AgCd (P-6m2, hexagonal) | PBEsol | cell volume (Z = 1) 36.06 Å³
Sc2SbS (R-3m, rhombohedral) | r2SCAN | cell volume (hexagonal axes) 255.6 Å³ | number of atoms in the cell 12
Cd5SeTe4 (Cm, monoclinic) | PBEsol | cell volume 652.8 Å³ | number of atoms in the cell 20
RbFeMo2O8 (P-3m1, trigonal) | vdW-DF3-opt2 | cell volume 207.5 Å³ | number of atoms in the cell 12
NaBaAgHfS4 (P-42c, tetragonal) | HSE06 | cell volume 415.6 Å³ | number of formula units Z 2
Cs2ZrCl6 (P-3m1, trigonal) | r2SCAN+D3(BJ)+SOC | cell volume (9 atoms) 273.2 Å³
Pd3Sb4 (C2/m, monoclinic) | WC | cell volume (Z = 2) 301.0 Å³
CaI2 (P42/m, tetragonal) | r2SCAN | cell volume 1063 Å³ | number of formula units Z 6
Al2SbAs (Pmn21, orthorhombic) | LDA | cell volume 203.7 Å³ | number of formula units Z 2 | volume per atom 25.47 Å³
AgScTh2Se6 (P21/c, monoclinic) | r2SCAN+D4 | cell volume (Z = 2) 495.2 Å³
ZnFeTiO4 (Imma) | r2SCAN+U | cell volume (28 atoms) 306.9 Å³
CuMn4GaSe8 (F-43m, cubic) | r2SCAN | cell volume 1195 Å³ | number of formula units Z 4
BaSc2Se4 (P2/m, monoclinic) | r2SCAN | cell volume 203.8 Å³ | number of atoms in the cell 7
MgZnSi (P4/nmm, tetragonal) | r2SCAN | cell volume (Z = 2) 103.7 Å³
Au4Cu5Sn3 (P3m1, trigonal) | PBEsol | cell volume 195.2 Å³ | number of atoms in the cell 12 | volume per atom 16.27 Å³
VCo3Se4 (P-43m, cubic) | PBEsol | cell volume 143.2 Å³ | number of formula units Z 1 | volume per atom 17.89 Å³
LaOH (F-43m, cubic) | PBEsol | cell volume (Z = 4) 177.2 Å³ | volume per atom 14.76 Å³
TlPb15Te16 (Im-3m) | r2SCAN | cell volume (Z = 2) 2227 Å³ | volume per atom 34.80 Å³
Ba3Sn2O7 (I4/mmm, tetragonal) | r2SCAN | cell volume (Z = 2) 371.0 Å³
ScTi4N5 (I4/m, tetragonal) | r2SCAN | cell volume (20 atoms) 196.0 Å³ | volume per atom 9.800 Å³
C15 NbCr2 (Fd-3m, cubic) | PBEsol | cell volume 324.3 Å³ | number of formula units Z 8
Ge4Si (C2/m) | PBE | cell volume 463.6 Å³ | number of formula units Z 4 | volume per atom 23.18 Å³
SbAs3Se2Te4 (Pm) | BEEF-vdW | cell volume (10 atoms) 301.0 Å³
HfIr3B4 (P63/m, hexagonal) | r2SCAN | cell volume 174.4 Å³ | number of atoms in the cell 16 | volume per atom 10.90 Å³
TiVC2 (Imma, orthorhombic) | GFN1-xTB (tight binding) | cell volume 289.9 Å³ | number of formula units Z 8
CaIBr (P21/m, monoclinic) | PBE | cell volume 260.8 Å³ | number of atoms in the cell 6
V2CoSn (Immm, orthorhombic) | r2SCAN | cell volume 111.6 Å³ | number of formula units Z 2 | volume per atom 13.95 Å³
Zn3Hg2STe4 (R3m) | HISS | cell volume (hexagonal axes) 871.1 Å³ | number of atoms in the cell 30
BaSrTi2O6 (R3m, rhombohedral) | revPBE | cell volume (hexagonal axes, 30 atoms) 396.4 Å³ | volume per atom 13.21 Å³
Fe3Co2Pd (P2/m, monoclinic) | r2SCAN (remark: doubtful: it relaxed to a cell whose proportions differ from the given one's by over 8%) | cell volume 73.98 Å³ | number of atoms in the cell 6
K2BiAuCl6 (P1) | r2SCAN+rVV10 | cell volume 300.6 Å³ | number of atoms in the cell 10 | volume per atom 30.06 Å³
BaNiPF (P4/nmm, tetragonal) | r2SCAN | cell volume (Z = 2) 149.8 Å³